{"formula": "HfSSe", "sg": "R3m", "xc": "DFT-PBE", "unit cell volume (hexagonal axes, 36 atoms) [Å³]": 894.9, "volume per atom [Å³]": 24.86}
{"formula": "YInAlN₃", "sg": "P4mm", "xc": "WC", "unit cell volume (Z = 2) [Å³]": 146.7}